CaLaNi (Cmcm)
functional: r²SCAN
magnetic moment per formula unit: 0.00 μB

IrTe2 (P-3m1)
functional: PBEsol
magnetic moment per formula unit: 0.00 μB